Computed values

## SrRbAsCl6 (space group No. 149)
HSE06 results
calculated bandgap energy: 4.49 eV

## Na6RbSbO6 (space group No. 166)
r2SCAN results
calculated bandgap energy: 2.51 eV

## PtCe (space group No. 63)
r2SCAN results
calculated bandgap energy: 0.00 eV
experimental value: band gap = 0 eV (CrB type, a metal, no gap)

## KRuCl6 (space group R-3)
HSE06 results
calculated bandgap energy: 1.81 eV